Compound & Symmetry & Case & Theory & Remark & Highest zone-center phonon frequency [cm-1] \\
\hline
ZnMoN$_2$ & No. 194 & - & AM05 & without LO-TO splitting & 726 \\
Ga$_2$AlBP$_4$ & No. 160 & -1.5% (11$\bar{2}$0) biaxial strain & DFT-PBEsol & without LO-TO splitting & 737 \\